Calculations on Ti4Ga2CN [No. 164] with r²SCAN yield an imaginary part of the interband dielectric function at 3 eV of 14 and an imaginary part of the interband dielectric function at 5 eV of 13.
Calculations on NbNi2B2 [No. 139] with r²SCAN yield an imaginary part of the interband dielectric function at 3 eV of 12 and an imaginary part of the interband dielectric function at 5 eV of 9.6.
With r²SCAN, we obtain for Sr2Au4In3 [Cmce] an imaginary part of the interband dielectric function at 3 eV of 5.2 and an imaginary part of the interband dielectric function at 5 eV of 4.5.
Calculations on LaMn2Si2B [P4/mmm] with r²SCAN yield an imaginary part of the interband dielectric function at 3 eV of 14 and an imaginary part of the interband dielectric function at 5 eV of 11.
Calculations on Ru3Rh [No. 187] with r²SCAN yield an imaginary part of the interband dielectric function at 0.5 eV of 125, an imaginary part of the interband dielectric function at 0.75 eV of 81, an imaginary part of the interband dielectric function at 1 eV of 68, an imaginary part of the interband dielectric function at 1.25 eV of 48, an imaginary part of the interband dielectric function at 1.5 eV of 48 and an imaginary part of the interband dielectric function at 2 eV of 54.
With r²SCAN, we obtain for Ba2Au4Sn3Bi [No. 115] an imaginary part of the interband dielectric function at 3 eV of 11 and an imaginary part of the interband dielectric function at 5 eV of 6.7.
With r²SCAN, we obtain for Y3Zn3Ga2 [No. 63] an imaginary part of the interband dielectric function at 0.5 eV of 52, an imaginary part of the interband dielectric function at 0.75 eV of 49, an imaginary part of the interband dielectric function at 1 eV of 36, an imaginary part of the interband dielectric function at 1.25 eV of 31, an imaginary part of the interband dielectric function at 1.5 eV of 26 and an imaginary part of the interband dielectric function at 2 eV of 16.
Calculations on Sc5NiPt4 [P4/mmm] with r²SCAN yield an imaginary part of the interband dielectric function at 3 eV of 4.8 and an imaginary part of the interband dielectric function at 5 eV of 18.